Calculated properties

compound, symmetry, functional, result
rhombohedral NiO, R-3m, SevenNet-l3i5 (machine-learned potential), "unit cell volume (hexagonal axes, Z = 3) 56.50 Å³; volume per atom 9.417 Å³"
trigonal Ti4CuAl3, P3m1, r2SCAN, unit cell volume 128.4 Å³; number of atoms in the cell 8; volume per atom 16.05 Å³
CaMg2CdTe4, I4/mmm, rMS-RPBEl, unit cell volume 467.1 Å³; number of formula units Z 2; volume per atom 29.19 Å³
SnPbSi4C5Ge, Pm, PET-MAD-S 1.6 (machine-learned potential), unit cell volume (Z = 1) 167.8 Å³
orthorhombic BaSrTiNbO6, Pmmm, MACE-MPA-0 (machine-learned potential), unit cell volume 133.7 Å³; number of atoms in the cell 10; volume per atom 13.37 Å³
tetragonal KFeCl4, I-4, r²SCAN+U, unit cell volume (Z = 2) 354.1 Å³; volume per atom 29.51 Å³
orthorhombic Hf3IrC2, Cmcm, r2SCAN, unit cell volume (Z = 4) 344.4 Å³; volume per atom 14.35 Å³
tetragonal SrSn2Bi, P4/mmm, HSE06, unit cell volume (4 atoms) 119.1 Å³